Computed values

Crystal; Symmetry; Method; Remark; Total magnetic moment per atom [μB/atom]
CaMg2Cu2; I4/mmm; BEEF-vdW; -; 0.0
Hf5Ni8Ir2Pt5; P4/mmm; r²SCAN; -; 0.0
cubic perovskite BaMoO3; -; r²SCAN; -; 0.0
Gd3Co8B6; Fmmm; r²SCAN; -; 0.4
claudetite (As2O3); -; r2SCAN+D4; -; 0.0
RaEuO2; R-3m; r²SCAN; the magnetic order is undecided; 1.7
Ta5Os2B4; Immm; PBE; -; 0.0
Pb2OSe; P21/m; rev-vdW-DF2; -; 0.0
Rb(AsF3)(BF4); P213; r²SCAN; -; 0.0
LiPF6; P42nm; r²SCAN; -; 0.0